PBE+rVV10L gives CaF2-type platinum dialuminide a lowest optical phonon at the zone centre (negative if imaginary) of 233.0 cm⁻¹.